Simulation summary

r2SCAN+D3(BJ) run on WMoSe4 (C2/m), sheet, 2 layers finished: energy of cleavage = 0.47 J/m²